DFT results

Within r2SCAN with HSE06 band edges, a missing O atom in monoclinic Bi₁₀Mo₃O₂₄ (C2) (site 4c at 0.11 0.76 0.42) (remark: further charges may be stable) is found to have an ε(+1/+2) − E_v of 2.77 eV, an E_c − ε(+1/+2) of 1.05 eV, an ε(0/+1) − E_v of 2.91 eV, a donor ionization energy (0/+1) of 0.91 eV, an acceptor ionization energy (−1/0) of 3.17 eV and an E_c − ε(−1/0) of 0.65 eV.

monoclinic ZrPtSi₃ (P2/m) was studied in PBEsol, where its cell volume per atom equals 16 Å3/atom.

lenaite (AgFeS₂) was studied in r2SCAN, where its abs(C_Q) for S equals 1.90 MHz and its highest pure quadrupole resonance frequency of sulfur equals 1.06 MHz.

Within r2SCAN with spin–orbit coupling, hexagonal PrCuSn (P6₃/mmc) (remark: The undoped crystal's own electrons and holes change the coefficient by 10 μV/K or more up to 10²¹ per cm³ at 300 K, up to 10²¹ at 600 K and up to 10²¹ at 900 K, and the second set's often at heavier doping and lower temperature too. Those values, of which some even have their sign reversed, hang on the overlap, and on giving electrons and holes the same relaxation time. r2SCAN can close a real gap. In the DFT code and without spin-orbit coupling, HSE06 gives these bands no gap) is found to have a Seebeck coefficient S (undoped, DOS scattering, 300 K) of 21 μV/K, a Seebeck coefficient S (undoped, DOS scattering, 600 K) of 32 μV/K and a Seebeck coefficient S (undoped, DOS scattering, 900 K) of 34 μV/K.

BaCaMgAsP (Cmc21) was studied in r2SCAN+rVV10, where its vibrational free energy F_vib at T = 50 K equals 31 meV atom⁻¹, its vibrational free energy F_vib at T = 100 K equals 27 meV atom⁻¹, its vibrational free energy F_vib at T = 200 K equals 8 meV atom⁻¹, its vibrational free energy F_vib at T = 298 K equals -22 meV atom⁻¹, its vibrational free energy F_vib at T = 600 K equals -156 meV atom⁻¹ and its vibrational free energy F_vib at T = 1000 K equals -394 meV atom⁻¹.

cubic Cs₄OsH₆ (Im3̄m) was studied in r2SCAN+rVV10, where its cesium 5p occupation number per atom equals 6.0, its Cs 5p-band center vs. E_F (occupied states) equals -10.32 eV, its osmium 5d occupation number per atom equals 7.3, its Os 5d-band center vs. E_F (occupied states) equals -1.55 eV, its hydrogen 1s occupation number per atom equals 1.4 and its H 1s-band center vs. E_F (occupied states) equals -3.49 eV.

Within r2SCAN, orthorhombic Lu₃Co (Pnma) is found to have a nearest-neighbour bond length d(Lu–Co) of 2.57 angstrom.

Within r2SCAN, cubic Ru₂CrGa (Fm3̄m) is found to have a mean Bader charge on ruthenium atoms of -0.66 e, a mean Bader charge on chromium atoms of 0.92 e and a mean Bader charge on gallium atoms of 0.41 e.

Within r2SCAN+rVV10, monoclinic Cs₂Pb₂USe₆ (C2/m) is found to have a uranium 5f occupation number per atom of 2.8, a barycentre of the filled part of the U 5f band referenced to the valence band edge E_v of -0.96 eV, a selenium 4p occupation number per atom of 4.5 and a barycentre of the filled part of the Se 4p band referenced to the valence band edge E_v of -1.61 eV.

Within r2SCAN, tetragonal Ba₂AgGa₇ (P4̄m2) is found to have a cell volume per atom of 23 Å3/atom.

Within r2SCAN, rhombohedral Li₂Ca₈O₉ (R3̄m) is found to have an elastic shear modulus of 80 GPa and an elastic modulus of 195 GPa.

Within MACE-MPA-0 (machine-learned potential), a Mo atom occupying a Zr lattice site (next to 3 N) in rhombohedral Zr₃CN (R3m) (1 in 21) is found to have a substitution energy E_sub of 1.6 eV.

orthorhombic Hf₄C₂As (Cmcm) was studied in r2SCAN, where its interband contribution to ε_2 at 0.5 eV equals 34, its interband contribution to ε_2 at 0.75 eV equals 32, its interband contribution to ε_2 at 1 eV equals 35, its interband contribution to ε_2 at 1.25 eV equals 29, its interband contribution to ε_2 at 1.5 eV equals 21 and its interband contribution to ε_2 at 2 eV equals 14.

Within r2SCAN+rVV10 shifted to the HSE06 gap, rhombohedral Rb₃Ac₃PaSe₈ (R3̄m) is found to have a long-wavelength index of refraction of 2.07, an electronic part of the relative permittivity (ε_el) of 4.28, an index of refraction at 589 nm of 2.15, an optical birefringence (λ → ∞) of 0.123, a Δn at 589 nm of 0.147 and a direct absorption onset at α = 1 μm⁻¹ of 4.14 eV.

Within r2SCAN shifted to the HSE06 gap, BiAmO3 (C2/m) is found to have a long-wavelength index of refraction of 2.27, an electronic part of the relative permittivity (ε_el) of 5.16, an index of refraction at 589 nm of 2.49, an optical birefringence (λ → ∞) of 0.113, a Δn at 589 nm of 0.171 and a direct absorption onset at α = 1 μm⁻¹ of 2.03 eV.

Within PET-OMat-S (machine-learned potential), monoclinic Sr₂ZnAl₃ (Cm) is found to have a lowest zone-center optical phonon frequency (negative if imaginary) of 82.44 cm^-1.